DFT results

We ran r²SCAN on CaIr6Ge3Si [P-6m2] and found that its unscreened plasma energy of free electrons is 3.44 eV, its least unscreened plasma energy over polarisations is 3.38 eV, its lowest plasmon is 21.60 eV, its sunlight absorbed by an opaque piece is 47 %, its daylight through a 10 nm film is 25 % and its width of hyperbolic range is 0.00 eV. We ran r²SCAN on Sc5MgPd6 [Immm] and found that its unscreened plasma energy of free electrons is 5.07 eV, its least unscreened plasma energy over polarisations is 4.72 eV, its lowest plasmon is 10.53 eV, its plasmonic quality −ε1/ε2 at 633 nm is 0.93, its sunlight absorbed by an opaque piece is 35 % and its daylight through a 10 nm film is 55 %. When Y6BiAs3Se2 [C2/m] is calculated with r2SCAN+rVV10, the unscreened plasma energy of free electrons is 3.93 eV, the least unscreened plasma energy over polarisations is 3.72 eV, the lowest plasmon is 16.32 eV, the sunlight absorbed by an opaque piece is 63 %, the daylight through a 10 nm film is 55 % and the width of hyperbolic range is 0.00 eV. We ran r²SCAN on Hf2Rh3Zn2 [C2/m] and found that its unscreened plasma energy of free electrons is 4.00 eV, its least unscreened plasma energy over polarisations is 3.88 eV, its lowest plasmon is 13.20 eV, its sunlight absorbed by an opaque piece is 48 %, its daylight through a 10 nm film is 26 % and its width of hyperbolic range is 0.00 eV. When Ca2PdN [Cmcm] is calculated with r²SCAN, the unscreened plasma energy of free electrons is 2.83 eV, the least unscreened plasma energy over polarisations is 0.88 eV, the lowest plasmon is 10.14 eV, the sunlight absorbed by an opaque piece is 62 %, the daylight through a 10 nm film is 42 % and the width of hyperbolic range is 0.44 eV. We ran r²SCAN on TiV5Ga2 [P-4m2] and found that its unscreened plasma energy of free electrons is 2.33 eV, its lowest plasmon is 18.36 eV, its sunlight absorbed by an opaque piece is 41 %, its daylight through a 10 nm film is 17 % and its mean interband ε2 from 800 to 2500 nm is 45. We ran r²SCAN on CaRh4In3 [P4/mmm] and found that its unscreened plasma energy of free electrons is 3.79 eV, its least unscreened plasma energy over polarisations is 3.49 eV, its lowest plasmon is 12.26 eV, its plasmonic quality −ε1/ε2 at 633 nm is 0.04, its sunlight absorbed by an opaque piece is 45 % and its daylight through a 10 nm film is 26 %. When Mg6Ir3Zn [C2/m] is calculated with r²SCAN, the unscreened plasma energy of free electrons is 3.35 eV, the least unscreened plasma energy over polarisations is 2.36 eV, the lowest plasmon is 14.09 eV, the sunlight absorbed by an opaque piece is 45 %, the daylight through a 10 nm film is 29 % and the width of hyperbolic range is 0.00 eV. We ran r²SCAN on Ti3NbSn2C2 [P3m1] and found that its unscreened plasma energy of free electrons is 4.38 eV, its least unscreened plasma energy over polarisations is 2.73 eV, its lowest plasmon is 16.54 eV, its sunlight absorbed by an opaque piece is 46 %, its daylight through a 10 nm film is 26 % and its width of hyperbolic range is 0.00 eV. We ran r²SCAN on Sc3Ru2PdSn3 [P-62m] and found that its unscreened plasma energy of free electrons is 3.62 eV, its least unscreened plasma energy over polarisations is 2.73 eV, its lowest plasmon is 16.26 eV, its sunlight absorbed by an opaque piece is 48 %, its daylight through a 10 nm film is 25 % and its width of hyperbolic range is 0.00 eV. When Hf2NiCu3In2 [P3m1] is calculated with r²SCAN, the unscreened plasma energy of free electrons is 3.31 eV, the least unscreened plasma energy over polarisations is 2.39 eV, the lowest plasmon is 13.60 eV, the sunlight absorbed by an opaque piece is 49 %, the daylight through a 10 nm film is 21 % and the width of hyperbolic range is 0.00 eV. When Cu2Zn6Al [C2/m] is calculated with r²SCAN, the unscreened plasma energy of free electrons is 7.91 eV, the least unscreened plasma energy over polarisations is 7.48 eV, the lowest plasmon is 13.01 eV, the plasmonic quality −ε1/ε2 at 633 nm is 0.55, the sunlight absorbed by an opaque piece is 25 % and the daylight through a 10 nm film is 16 %. When Ca3Mg2 [P4/mbm] is calculated with r²SCAN, the unscreened plasma energy of free electrons is 4.52 eV, the least unscreened plasma energy over polarisations is 4.42 eV, the lowest plasmon is 9.31 eV, the plasmonic quality −ε1/ε2 at 633 nm is 3.0, the sunlight absorbed by an opaque piece is 18 % and the daylight through a 10 nm film is 65 %. We ran r²SCAN on Y3GeSe2 [Immm] and found that its unscreened plasma energy of free electrons is 4.04 eV, its least unscreened plasma energy over polarisations is 3.85 eV, its lowest plasmon is 16.47 eV, its sunlight absorbed by an opaque piece is 61 %, its daylight through a 10 nm film is 47 % and its width of hyperbolic range is 0.00 eV. When Y2HfRh5B2 [P4/mbm] is calculated with r²SCAN, the unscreened plasma energy of free electrons is 3.53 eV, the least unscreened plasma energy over polarisations is 2.01 eV, the lowest plasmon is 12.98 eV, the sunlight absorbed by an opaque piece is 47 %, the daylight through a 10 nm film is 33 % and the width of hyperbolic range is 0.00 eV. We ran r²SCAN on SrIrGa4 [Cmcm] and found that its unscreened plasma energy of free electrons is 4.50 eV, its least unscreened plasma energy over polarisations is 3.67 eV, its lowest plasmon is 13.80 eV, its plasmonic quality −ε1/ε2 at 633 nm is 0.47, its sunlight absorbed by an opaque piece is 33 % and its daylight through a 10 nm film is 24 %. When Zr5Ru4Pd [P4/mmm] is calculated with r²SCAN, the unscreened plasma energy of free electrons is 4.14 eV, the least unscreened plasma energy over polarisations is 3.95 eV, the lowest plasmon is 11.68 eV, the sunlight absorbed by an opaque piece is 43 %, the daylight through a 10 nm film is 25 % and the width of hyperbolic range is 0.00 eV. We ran r²SCAN on Ta3Nb4Mo2 [C2/m] and found that its unscreened plasma energy of free electrons is 6.76 eV, its least unscreened plasma energy over polarisations is 5.97 eV, its lowest plasmon is 14.05 eV, its plasmonic quality −ε1/ε2 at 633 nm is 0.09, its sunlight absorbed by an opaque piece is 32 % and its daylight through a 10 nm film is 21 %. We ran r²SCAN on FeNi4Ir [Cmmm] and found that its unscreened plasma energy of free electrons is 4.88 eV, its least unscreened plasma energy over polarisations is 4.56 eV, its plasmonic quality −ε1/ε2 at 633 nm is 0.38, its sunlight absorbed by an opaque piece is 30 %, its daylight through a 10 nm film is 16 % and its width of hyperbolic range is 0.00 eV. When La2NbIr3Ge4 [P-4m2] is calculated with r²SCAN, the unscreened plasma energy of free electrons is 3.43 eV, the least unscreened plasma energy over polarisations is 2.30 eV, the lowest plasmon is 16.13 eV, the sunlight absorbed by an opaque piece is 46 %, the daylight through a 10 nm film is 28 % and the width of hyperbolic range is 0.00 eV. We ran r²SCAN on Ti2Mo [C2/m] and found that its unscreened plasma energy of free electrons is 3.60 eV, its least unscreened plasma energy over polarisations is 3.34 eV, its lowest plasmon is 10.02 eV, its plasmonic quality −ε1/ε2 at 633 nm is 0.04, its sunlight absorbed by an opaque piece is 39 % and its daylight through a 10 nm film is 20 %. We ran r²SCAN on CaLaPd4 [F-43m] and found that its unscreened plasma energy of free electrons is 3.57 eV, its lowest plasmon is 8.55 eV, its plasmonic quality −ε1/ε2 at 633 nm is 0.50, its sunlight absorbed by an opaque piece is 43 %, its daylight through a 10 nm film is 32 % and its mean interband ε2 from 800 to 2500 nm is 32. We ran r²SCAN on TiIrGa5 [P4/mmm] and found that its unscreened plasma energy of free electrons is 5.21 eV, its least unscreened plasma energy over polarisations is 4.04 eV, its lowest plasmon is 15.30 eV, its sunlight absorbed by an opaque piece is 43 %, its daylight through a 10 nm film is 23 % and its width of hyperbolic range is 0.00 eV. When YPdSn [Pnma] is calculated with r²SCAN, the unscreened plasma energy of free electrons is 3.83 eV, the least unscreened plasma energy over polarisations is 3.53 eV, the lowest plasmon is 13.54 eV, the sunlight absorbed by an opaque piece is 50 %, the daylight through a 10 nm film is 36 % and the width of hyperbolic range is 0.00 eV.